First-principles data

Q: What does r²SCAN+rVV10 give for Ag(C6H4N2)2(NO3) (C2)?
A: The energy above hull is 428 meV/atom, the cohesive energy is 5.04 eV/atom and the density is 2.06 g/cm³.

Q: What does r2SCAN give for the copper osmium fluoride CuOsF6 (P-31c)?
A: The energy above hull is 16 meV/atom, the cohesive energy is 4.03 eV/atom, the density is 6.10 g/cm³ and the formation energy with spin-orbit coupling is -1.873 eV/atom.

Q: What does r2SCAN give for Hf2ON2 (C2)?
A: The energy above hull is 76 meV/atom, the cohesive energy is 7.42 eV/atom, the density is 10.61 g/cm³ and the formation energy with spin-orbit coupling is -2.391 eV/atom.

Task: estimate the r²SCAN+rVV10 result for C12H17NO4 (P-1).
Answer: energy above hull 251 meV/atom, cohesive energy 4.59 eV/atom and density 1.43 g/cm³

Q: What does r2SCAN give for BaBe2(BO3)2 (C2/c)?
A: The energy above hull is 0.0 meV/atom, the cohesive energy is 6.51 eV/atom and the density is 3.90 g/cm³.

Task: estimate the r²SCAN+rVV10 result for MgZnBr4 (C2/m).
Answer: energy above hull 25 meV/atom, cohesive energy 2.91 eV/atom and density 4.41 g/cm³

Q: What does r2SCAN give for Ag2PtCl2F4 (C2/m)?
A: The energy above hull is 22 meV/atom, the cohesive energy is 3.12 eV/atom, the density is 6.45 g/cm³ and the formation energy with spin-orbit coupling is -1.182 eV/atom.

Q: What does r2SCAN give for Mg3As2 (Ia-3)?
A: The energy above hull is 0.0 meV/atom, the cohesive energy is 2.97 eV/atom and the density is 3.13 g/cm³.
In experiments on it, the density is 3.148 g/cm³ (cubic, 298 K).

Q: What does r²SCAN+U give for Mn(VO)2(PO4)2 (P21/c)?
A: The energy above hull is 0.0 meV/atom and the density is 3.59 g/cm³.

Task: estimate the r2SCAN result for Ga2Se2S (Cc).
Answer: energy above hull 15 meV/atom, cohesive energy 3.46 eV/atom and density 4.56 g/cm³

Q: What does r2SCAN give for the sodium lithium fluoride NaLi5F6 (C2/m)?
A: The energy above hull is 31 meV/atom, the cohesive energy is 4.29 eV/atom and the density is 2.73 g/cm³.

Task: estimate the r²SCAN+rVV10 result for C15H10O3 (Cc).
Answer: energy above hull 215 meV/atom, cohesive energy 5.44 eV/atom and density 1.50 g/cm³